Calculated properties

Within r2SCAN+rVV10, Sn2Ca5As6 (Pbam) is found to have an electron m* (∥ c) of 0.15 mₑ, a b-axis electron effective mass of 0.22 mₑ and an electron m* (∥ a) of 0.27 mₑ.
Within r2SCAN meta-GGA, NbRhBa2O6 (P6_3/mmc) is found to have a m_e* in the ab plane of 2.2 mₑ and an electron m* (∥ c) of 12 mₑ.
SrZrO3 (strontium zirconium trioxide) (P4/mbm) was studied in r2SCAN meta-GGA, where its m_e* in the ab plane equals 0.73 mₑ and its electron m* (∥ c) equals 0.39 mₑ.
Within r2SCAN+rVV10, ScY2Rb3S6 (C2/m) is found to have a b-axis electron effective mass of 0.57 mₑ, a m_e* (5° from [100]) of 0.59 mₑ and a m_e* at 5° from the ab-plane normal of 0.81 mₑ.
TiNiZnO4 (Imma) was studied in r2SCAN+U, where its electron m* (∥ a) equals 0.97 mₑ, its b-axis electron effective mass equals 1.1 mₑ and its electron m* (∥ c) equals 2.5 mₑ.
CrAg2NaBr6 (R3) was studied in r2SCAN+U+rVV10, where its m_e* in the ab plane equals 3.2 mₑ and its electron m* (∥ c) equals 3.0 mₑ.
MgTlNaCl6 (P-31c) was studied in r2SCAN+rVV10, where its m_e* in the ab plane equals 1.2 mₑ and its electron m* (∥ c) equals 2.1 mₑ.
BiLa2Tl3S6 (C2/m) was studied in r2SCAN+rVV10, where its m_e* along [10−1] equals 0.16 mₑ, its electron effective mass along a direction 4° from [101] equals 0.46 mₑ and its b-axis electron effective mass equals 0.62 mₑ.
Within r2SCAN meta-GGA, Cu2BaO4 (I4_1/a) is found to have a m_e* in the ab plane of 14 mₑ and an electron m* (∥ c) of 14 mₑ.
Bi2OS2 (Cmc21) was studied in r2SCAN meta-GGA, where its electron m* (∥ a) equals 0.26 mₑ, its b-axis electron effective mass equals 0.82 mₑ and its electron m* (∥ c) equals 1.2 mₑ.
Within r2SCAN+rVV10, Bi2NdTl3S6 (C2/m) is found to have an electron effective mass along a direction 7° from [10−1] of 0.16 mₑ, a b-axis electron effective mass of 0.35 mₑ and an electron effective mass along a direction 12° from [101] of 0.37 mₑ.
C24H31BN9Tl (R3m) was studied in r2SCAN+rVV10, where its m_e* in the ab plane equals 5.9 mₑ and its electron m* (∥ c) equals 32 mₑ.